r2SCAN meta-GGA gives CoO₆RuSr₂ (No. 87) a volume of the conventional unit cell of 239.0 Å³ and a number of atoms in the cell of 20.
PET-OMat-S (machine-learned potential) gives BaCu₃Ga₄ (No. 123) a volume of the unit cell (8 atoms) of 154.7 Å³.
PET-OMat-S (machine-learned potential) gives Ca2GeSb2 (Cmc21) a cell volume (20 atoms) of 591.9 Å³.
r2SCAN meta-GGA predicts that Al₂Re₆Zn (No. 139) has a conventional cell volume of 255.8 Å³, a number of atoms in the cell of 18 and a volume per atom of 14.21 Å³.
r2SCAN meta-GGA gives N₁₀Sc₅Zr₄ (No. 12) a unit cell volume of 461.7 Å³, a number of formula units Z of 2 and a volume per atom of 12.15 Å³.
DFT (PBEsol) predicts that RuTi (No. 166) has a cell volume (hexagonal axes) of 84.62 Å³, a number of formula units Z of 3 and a volume per atom of 14.10 Å³.
r2SCAN meta-GGA predicts that Ca₃Si₂Zn (No. 11) has a unit cell volume (12 atoms) of 284.6 Å³.
PET-OMat-S (machine-learned potential) predicts that Co₄Rh (No. 87) has a unit cell volume (Z = 2) of 116.7 Å³ and a volume per atom of 11.67 Å³.
DFT (PBEsol) gives GeO₆Si₂ (No. 5) a unit cell volume (18 atoms) of 234.7 Å³ and a volume per atom of 13.04 Å³.
rVV10 predicts that Cd₂SnTe₆Zn₃ (No. 156) has a conventional cell volume of 414.3 Å³ and a number of formula units Z of 1.
r2SCAN+rVV10 predicts that Cl₂Cs₄O (No. 12) has a unit-cell volume of 484.4 Å³, a number of atoms in the cell of 14 and a volume per atom of 34.60 Å³.
HSE06 hybrid DFT predicts that CaMo₂O₈Pb (No. 82) has a unit cell volume (24 atoms) of 340.4 Å³.
r2SCAN meta-GGA gives antifluorite K₂Se a cell volume V (12 atoms) of 453.9 Å³.
DFT (PBEsol) predicts that GeO₄Ti (No. 65) has a volume of the unit cell of 119.2 Å³ and a number of atoms in the cell of 12.
r2SCAN+D3(BJ)-ATM predicts that NbOIBr (P1) has a cell volume of 206.6 Å³ and a number of atoms in the cell of 8.
rev-vdW-DF2 predicts that Bi₂Sb₂Se₃ (No. 166) has a conventional cell volume (hexagonal axes, 21 atoms) of 621.2 Å³.
MACE-MPA-0 (machine-learned potential) gives La₂Ni₂Zn (No. 12) a unit-cell volume of 206.7 Å³ and a number of atoms in the cell of 10.
r2SCAN+rVV10 gives PtSc6Cl10 (P-1) a unit cell volume (Z = 1) of 397.3 Å³ and a volume per atom of 23.37 Å³.
PET-MAD-S 1.6 (machine-learned potential) predicts that diamond-cubic Ge (No. 227) has a unit-cell volume (8 atoms) of 184.0 Å³.
r2SCAN+D3(BJ) gives CdCl₂ (No. 164) a unit cell volume (3 atoms) of 74.01 Å³.
r2SCAN meta-GGA predicts that La₂NbO₈Ta (No. 5) has a volume of the conventional unit cell of 332.4 Å³ and a number of atoms in the cell of 24.
DFT (PBE) predicts that Ge₂RuSi₂Zr (No. 5) has a cell volume of 189.6 Å³, a number of formula units Z of 2 and a volume per atom of 15.80 Å³.
DFT (PBEsol) gives Au₃NiPd (No. 8) a conventional cell volume of 152.2 Å³ and a number of atoms in the cell of 10.
DFT (PBE) predicts that AuInSe2 (P3m1) has a cell volume of 119.9 Å³ and a number of atoms in the cell of 4.
r2SCAN meta-GGA predicts that Co₂NbSn₂Ta (No. 6) has a volume of the conventional unit cell (24 atoms) of 415.9 Å³.
PBE+D3 predicts that tolbachite (CuCl2) (C2/m) has a unit cell volume of 130.2 Å³ and a number of atoms in the cell of 6.
r2SCAN meta-GGA gives BCuSTe (No. 24) a volume of the conventional unit cell of 281.8 Å³, a number of formula units Z of 4 and a volume per atom of 17.61 Å³.
r2SCAN+U gives MgVO3 (Cmcm) a unit cell volume (Z = 4) of 277.8 Å³.
HSE06 hybrid DFT gives CsPbBr3 (Cmcm) a volume of the unit cell of 798.3 Å³, a number of formula units Z of 4 and a volume per atom of 39.92 Å³.
r2SCAN+rVV10 predicts that Li2CaGeO4 (I-42m) has a cell volume (Z = 2) of 170.7 Å³ and a volume per atom of 10.67 Å³.
PET-OMat-S (machine-learned potential) gives CoMn₂Rh (No. 225) a cell volume V of 205.7 Å³ and a number of formula units Z of 4.
r2SCAN meta-GGA predicts that CoGa₂MnRh₂Ti₂ (No. 115) has a unit-cell volume (Z = 1) of 110.3 Å³ and a volume per atom of 13.79 Å³.